Simulation summary

orthorhombic CoSbS$_3$ in Pnma, at T = 300 K by r²SCAN => median speed (heat carriers along the worst direction) 1.7 km/s, median lifetime (heat carriers along the worst direction) 19 ps
triclinic CrO(SeO$_4$) in P$\bar{1}$, at T = 300 K by r²SCAN => median speed (heat carriers along the best direction) 2.8 km/s, median lifetime (heat carriers along the best direction) 5.5 ps
orthorhombic Sm$_4$O$_4$Se$_3$ in Amm2, at T = 300 K by r²SCAN => median speed (heat carriers along the worst direction) 1.8 km/s, median lifetime (heat carriers along the worst direction) 27 ps
rhombohedral MnTi(SO$_4$)$_3$ in R3c, at T = 300 K by r2SCAN+U => median speed (heat carriers) 3.6 km/s
rhombohedral MgNi$_3$F$_8$ in R$\bar{3}$m, at T = 600 K by r2SCAN+U+rVV10 => median speed (heat carriers along the best direction) 2.7 km/s, median lifetime (heat carriers along the best direction) 2.5 ps
triclinic InSe$_3$ in P1, at T = 600 K by r2SCAN+rVV10 => median speed (heat carriers along the worst direction) 1.0 km/s, median lifetime (heat carriers along the worst direction) 11 ps
monoclinic K$_2$MgZn$_2$Se$_4$ in C2/m, at T = 300 K by r2SCAN+rVV10 => median speed (heat carriers along the worst direction) 1.3 km/s, median lifetime (heat carriers along the worst direction) 5.1 ps
YPSe2S2 in P-1, at 300 K by r2SCAN+rVV10 => median speed (heat carriers along the worst direction) 0.98 km/s, median lifetime (heat carriers along the worst direction) 23 ps
monoclinic CuPS$_4$ in C2/c, at T = 300 K by r2SCAN+rVV10 => median speed (heat carriers along the worst direction) 1.2 km/s, median lifetime (heat carriers along the worst direction) 3.6 ps
monoclinic Ca$_2$ZnSbAs in P2$_1$/m, at T = 300 K by r2SCAN+rVV10 => median speed (heat carriers along the worst direction) 1.4 km/s, median lifetime (heat carriers along the worst direction) 9.3 ps